DFT results

We ran PET-MAD-S 1.6 (machine-learned potential) on BrClPb (P4/nmm) and found that its volume of the unit cell is 185.3 Å³ and its number of formula units Z is 2.

When Y2Os2Al (C2/c) is calculated with DFT (r2SCAN), the volume of the unit cell is 414.4 Å³ and the number of formula units Z is 4.

We ran r²SCAN+D3(BJ) on Se5Sn3Te (R3) and found that its volume of the unit cell (hexagonal axes) is 740.5 Å³ and its number of atoms in the cell is 27.

We ran DFT (LDA) on MgO2Sn (I4mm) and found that its volume of the unit cell (8 atoms) is 131.9 Å³ and its volume per atom is 16.48 Å³.